Computed values

Within r2SCANh, Pd3Pb (space group Pm-3m) is found to have a unit cell volume of 66.96 Å³ and a number of atoms in the cell of 4. monoclinic SnGe$_{4}$Si (space group Cm) was studied in HSE06, where its unit cell volume equals 290.5 Å³ and its number of atoms in the cell equals 12. Within r2SCAN+rVV10, half-Heusler MnPtSn is found to have a unit cell volume (Z = 4) of 236.0 Å³. Within HSE06, Ba4Y3LuO10 (space group Cm) is found to have a unit cell volume of 659.9 Å³ and a number of atoms in the cell of 36.